Calculations on orthorhombic La₂EuRhPt₂Pb₃ (Amm2, orthorhombic) with r²SCAN yield an unsigned on-site spin magnetic moment (Eu, w/ SOC) of 6.72 μ_B.

With r²SCAN+rVV10, we obtain for monoclinic K₂MnHfSe₄ (P2/m, monoclinic) an unsigned on-site spin magnetic moment (Mn, w/ SOC) of 4.42 μ_B.

Calculations on rhombohedral La₃Ni₂Pt₇ (R3̄m, rhombohedral) with r²SCAN yield an unsigned on-site spin magnetic moment (Ni, w/ SOC) of 0.57 μ_B and a total ms (with SOC) of 1.26 μB per formula unit.

With r²SCAN+U, we obtain for rhombohedral Mg₂MnIrO₆ (R3, rhombohedral) an unsigned on-site spin magnetic moment (Mn, w/ SOC) of 3.14 μ_B, an unsigned on-site spin magnetic moment (Ir, w/ SOC) of 0.55 μ_B and a total ms (with SOC) of 2.19 μB per formula unit.

With r²SCAN, we obtain for tetragonal Fe₂CoPt₄Cu (P4mm, tetragonal) an unsigned on-site spin magnetic moment (Fe, w/ SOC) of 3.28 μ_B, an unsigned on-site spin magnetic moment (Co, w/ SOC) of 2.20 μ_B and a total ms (with SOC) of 9.68 μB per formula unit.

Calculations on WNi2Ir2 (C2/m) with r²SCAN yield an unsigned on-site spin magnetic moment (Ni, w/ SOC) of 0.20 μ_B and a total ms (with SOC) of 0.55 μB per formula unit.

Calculations on monoclinic Rb₃Na₂US₆ (C2/m, monoclinic) with r²SCAN+rVV10 yield an unsigned on-site spin magnetic moment (U, w/ SOC) of 0.16 μ_B, an unsigned on-site spin magnetic moment (S, w/ SOC) of 0.14 μ_B and a total ms (with SOC) of 1.00 μB per formula unit.

Calculations on orthorhombic FrMgFeF₆ (Imma, orthorhombic) with r²SCAN+U yield an unsigned on-site spin magnetic moment (Fe, w/ SOC) of 4.08 μ_B.

Calculations on monoclinic Rb₂Pa₂USe₆ (C2/m, monoclinic) with r²SCAN+rVV10 yield an unsigned on-site spin magnetic moment (Pa, w/ SOC) of 1.12 μ_B, an unsigned on-site spin magnetic moment (U, w/ SOC) of 2.49 μ_B and a total ms (with SOC) of 5.74 μB per formula unit.

With r²SCAN, we obtain for tetragonal ScMnPt₂ (P4/mmm, tetragonal) an unsigned on-site spin magnetic moment (Mn, w/ SOC) of 4.00 μ_B.

Calculations on orthorhombic Sc₂CuSb (Amm2, orthorhombic) with r²SCAN yield an unsigned on-site spin magnetic moment (Sc, w/ SOC) of 0.17 μ_B and a total ms (with SOC) of 0.69 μB per formula unit.

Calculations on tetragonal Li₄NpS₅ (I4/m, tetragonal) with r²SCAN yield an unsigned on-site spin magnetic moment (Np, w/ SOC) of 1.43 μ_B.